DFT results

We ran MACE-MPA-0 (machine-learned potential) on Sn5C3Ge2 (space group R3m) and found that its unit cell volume (hexagonal axes) is 600.8 Å³, its number of atoms in the cell is 30 and its volume per atom is 20.03 Å³.

When Ge5SiN8 (space group R-3m) is calculated with DFT-PBEsol, the unit cell volume (hexagonal axes) is 408.8 Å³ and the number of formula units Z is 3.

We ran AM05 on Na₅PO₄Te (space group P4/nmm) and found that its unit cell volume (22 atoms) is 424.9 Å³ and its volume per atom is 19.31 Å³.

We ran PBE+D3(BJ) on BiSbTe3 (space group R3m) and found that its conventional cell volume (hexagonal axes, Z = 3) is 485.6 Å³.

When In₃Ga₅P₂As₆ (space group R3m) is calculated with DFT-PBEsol, the volume of the conventional unit cell (hexagonal axes) is 1154 Å³ and the number of formula units Z is 3.

When CdLuAsS (space group R3m) is calculated with PET-MAD-S 1.6 (machine-learned potential), the volume of the conventional unit cell (hexagonal axes) is 338.5 Å³, the number of formula units Z is 3 and the volume per atom is 28.21 Å³.

We ran DFT-r2SCAN on sodium aluminium sulfate (space group C2/m) and found that its unit cell volume (24 atoms) is 278.6 Å³.

When AlB₅P₆ (space group P-62m) is calculated with PBE+D3(BJ), the volume of the unit cell is 196.4 Å³ and the number of formula units Z is 1.

We ran r²SCAN+rVV10 on Gd₂GePo (space group R-3m) and found that its cell volume (hexagonal axes) is 350.5 Å³ and its number of atoms in the cell is 12.

When K₄LiPa₃Te₈ (space group R-3m) is calculated with r²SCAN+rVV10, the volume of the conventional unit cell (hexagonal axes) is 1698 Å³ and the number of atoms in the cell is 48.

When NiSn2F6 (space group Pa-3) is calculated with r²SCAN+U, the unit cell volume is 620.3 Å³ and the number of atoms in the cell is 36.

We ran r²SCAN+rVV10 on BaAl2As2 (space group P63/mmc) and found that its volume of the unit cell is 261.4 Å³ and its number of formula units Z is 2.

When CaSiO(OH)₃Cl (space group P3) is calculated with r²SCAN+rVV10, the unit cell volume (Z = 1) is 111.2 Å³ and the volume per atom is 11.12 Å³.

When β′-YMg₇ is calculated with DFT-PBE, the conventional cell volume (Z = 4) is 770.6 Å³.

When Tl₂Cu₂SnS₄ (space group Ibam) is calculated with PET-OMat-S (machine-learned potential), the unit-cell volume (Z = 4) is 846.4 Å³.

We ran PBE+U on ordered Hf₀.₅Zr₀.₅O₂ (space group I-4m2) and found that its cell volume V is 172.4 Å³ and its number of atoms in the cell is 12.

When PbZrN₂ (space group I-42d) is calculated with OFR2, the conventional cell volume (Z = 4) is 293.4 Å³.

We ran mBEEF on CrNi₃Zn₂ (space group P4/mmm) and found that its unit-cell volume is 67.11 Å³ and its number of atoms in the cell is 6.

When Y5CoHg4 (space group P4/mmm) is calculated with PET-OMat-S (machine-learned potential), the cell volume V (10 atoms) is 244.7 Å³.

We ran DFT-r2SCAN on Tb₂YNi₂ (space group C2/m) and found that its cell volume V (Z = 4) is 450.0 Å³.

We ran rVV10 on C14H12N2O4 (space group P-1) and found that its cell volume V (Z = 1) is 295.8 Å³ and its volume per atom is 9.243 Å³.

We ran DFT-r2SCAN on La3PdAl3Ge2 (space group P-62m) and found that its unit cell volume is 205.7 Å³ and its number of atoms in the cell is 9.

When Co₃Fe₂ (space group C2/m) is calculated with DFT-PBEsol, the conventional cell volume (10 atoms) is 107.2 Å³ and the volume per atom is 10.72 Å³.

We ran r²SCAN-L on HfSe4 (space group P4/mcc) and found that its volume of the conventional unit cell (Z = 2) is 248.6 Å³ and its volume per atom is 24.86 Å³.

When Li₂Mg₃₀Zn₈O₃₉ (space group Cmmm) is calculated with DFT-r2SCAN, the unit cell volume (158 atoms) is 1498 Å³.

We ran SCAN+rVV10 on Ir2B3 (space group P63/mmc) and found that its unit cell volume is 99.70 Å³ and its number of formula units Z is 2.

When In2AlAs3 (space group Imm2) is calculated with DFT-r2SCAN, the cell volume V is 317.1 Å³ and the number of formula units Z is 2.

When Ti₄CrN₄ (space group I4/m) is calculated with r²SCAN+rVV10, the unit cell volume (Z = 2) is 182.8 Å³.

We ran DFT (LDA) on CdP4 (space group P21/c) and found that its cell volume V is 195.3 Å³ and its number of formula units Z is 2.

We ran DFT-HSE06 on Li4BaAs2 (space group R-3m) and found that its unit cell volume (hexagonal axes) is 430.5 Å³ and its number of formula units Z is 3.

We ran DFT-r2SCAN on Li₂CdGeSe₂Te₂ (space group Fmm2) (remark: doubtful: two programs disagree under PBEsol) and found that its unit cell volume is 886.8 Å³ and its number of formula units Z is 4.

We ran PET-OMat-S (machine-learned potential) on Fe₂CoPd (space group Cmmm) and found that its volume of the unit cell (8 atoms) is 101.3 Å³.